Computed values

Compound, Symmetry, Case, Method, Result
InO(NO₃), No. 2, carriers: electrons, hybrid DFT (HSE06), "min[E_CB2(k) − E_CB1(k)] for k near the CBM (HSE06) 1.39 eV; minimum vertical separation between the two lowest conduction bands near the CBM (HSE06, up to 5 eV) 1.39 eV; limited conduction-band DOS effective mass from HSE06 0.65 m_e"
Pd₂BiTe, No. 57, -, DFT (r2SCAN), Im ε_inter at ħω = 0.5 eV 127; Im ε_inter at ħω = 0.75 eV 85; Im ε_inter at ħω = 1 eV 57; Im ε_inter at ħω = 1.25 eV 37; Im ε_inter at ħω = 1.5 eV 25; Im ε_inter at ħω = 2 eV 13
RhAuSn₄, No. 123, -, DFT (r2SCAN), "ε1 at 633 nm -5.9; optical dielectric constant (imaginary part, 633 nm) 30"
Sr₅In₂Bi, No. 140, -, DFT (r2SCAN), N(EF) with SOC 0.46 per eV per atom
ZrNiBi, No. 216, -, DFT (r2SCAN), Zr phonon band center 137 cm⁻¹; Ni phonon band center 150 cm⁻¹; Bi phonon band center 98 cm⁻¹
La5AuAl19, I4mm, -, DFT (r2SCAN), average atomic basin volume of lanthanum from Bader analysis 23.8 Å³; average atomic basin volume of gold from Bader analysis 35.2 Å³; average atomic basin volume of aluminum from Bader analysis 19.7 Å³
Sc2SiSe, R-3m, -, DFT (r2SCAN), Im ε_inter at ħω = 0.5 eV 16; Im ε_inter at ħω = 0.75 eV 16; Im ε_inter at ħω = 1 eV 16; Im ε_inter at ħω = 1.25 eV 18; Im ε_inter at ħω = 1.5 eV 18; Im ε_inter at ħω = 2 eV 12
NaTlSbBr₆, No. 149, -, r2SCAN+rVV10, distance between the nearest antimony and bromine atoms 2.72 Å; distance between the nearest sodium and bromine atoms 2.92 Å; distance between the nearest thallium and bromine atoms 3.12 Å
Mg₃Mo₂Al₁₈, No. 227, "(1 0 0)-oriented surface, 4 Al termination above Al and, on the other side, 2 Al termination above MgAl₄", DFT (r2SCAN), surface energy averaged over both terminations 1.19 J m⁻²; directionally averaged mean tensile surface stress f 2.4 N/m
K2Li2TeSe, P4mm, -, r2SCAN+rVV10, calculated minimum vertical gap between the valence and conduction bands 3.00 eV; calculated band gap including spin-orbit coupling 2.79 eV
TaRuSi, No. 62, -, DFT (r2SCAN), Im ε_inter at ħω = 0.5 eV 29; Im ε_inter at ħω = 0.75 eV 23; Im ε_inter at ħω = 1 eV 28; Im ε_inter at ħω = 1.25 eV 29; Im ε_inter at ħω = 1.5 eV 32; Im ε_inter at ħω = 2 eV 24
Sc₂HfRu₃, No. 123, -, DFT (r2SCAN), average atomic basin volume of scandium from Bader analysis 10.1 Å³; average atomic basin volume of hafnium from Bader analysis 12.7 Å³; average atomic basin volume of ruthenium from Bader analysis 22.0 Å³
c-BN(110) covered by X₁-La₂SiO₅(100), -, -, r2SCAN+rVV10, W_sep 1.17 J m⁻²; shortest distance across the interface 1.47 Å; interface dipole -2.78 eV
Ti₂AgGa₃, No. 44, -, DFT (r2SCAN), Ti 3d orbital occupancy per atom 2.9; occupied Ti 3d band centre relative to EF -1.62 eV; Ag 4d orbital occupancy per atom 9.7; occupied Ag 4d band centre relative to EF -5.99 eV; Ga 4s orbital occupancy per atom 1.1; occupied Ga 4s band centre relative to EF -7.48 eV
MnGa2, P4/mmm, -, "r2SCAN+rVV10, with independent particles", thin-film extinction coefficient (k) at λ = 365 nm 2.68; film refractive index at 365 nm 2.79
Mg₈CuZn₂, No. 12, -, DFT (r2SCAN), average partial charge on magnesium by Bader partitioning 1.34 e; average partial charge on copper by Bader partitioning -3.83 e; average partial charge on zinc by Bader partitioning -3.43 e